Simulation summary

Within r²SCAN+rVV10 with HSE06 band edges, the tetragonal Sn(100)/cubic ZnSe(110) contact (remark: this method failed a lab check: a barrier's change between two metals on one substrate) is found to have a barrier height ΦBn of 1.01 eV and a barrier height ΦBp of 1.33 eV.
A vanadium-for-tantalum substitution in monoclinic Ca2Ta2O7 (space group C2/m, monoclinic) (site fraction 1/6) was studied in LDA (remark: doubtful: it includes the strain energy of another functional's geometry), where its substitutional energy equals 1.58 eV.
Within r²SCAN, orthorhombic Cs2Al2As2O7 (space group Imm2, orthorhombic) is found to have a maximum thickness-shear-mode (TSM) coupling coefficient k² of 7.1 %, a highest transverse thin-film piezoelectric coefficient e31,f of 0.54 C/m2 and a maximum harvesting FOM (e31,f)²/(ε_0ε_r) of 4.8 GPa.
Within HSE06, NbIrNiAl (space group F-43m) is found to have an atomic volume of 14.2 Å3/atom.
triclinic KTl3Zn2B4O10 (space group P-1, triclinic) was studied in r²SCAN, where its total magnetic moment per atom equals 0.00 μB per atom.
Within MACE-MPA-0 (machine-learned potential), tetragonal Ta8Nb (space group I4/mmm, tetragonal) is found to have a minimum optical phonon frequency ω_min at the Γ point (imaginary modes negative) of 65.46 1/cm.
Within r²SCAN+SOC, monoclinic YIn3S6 (space group P21/m, monoclinic) is found to have an electrical conductivity per relaxation time σ/τ of the undoped material in its most conductive direction at 900 K of 0.00051 ×10¹⁸ per Ω m s, a relaxation-time-normalized conductivity at 900 K (undoped, second-highest principal value) of 0.00049 ×10¹⁸ per Ω m s and a σ3/τ (undoped, 900 K) of 0.00020 ×10¹⁸ per Ω m s.
Within mBEEF, a (001) film of Ta4Au (about 11 Å thick ({110} on the underlying cubic axes), with Mo for the outermost Ta) is found to have a mean density of states in a window of roughly ±0.2 eV centred on EF of 0.808 states/eV per atom.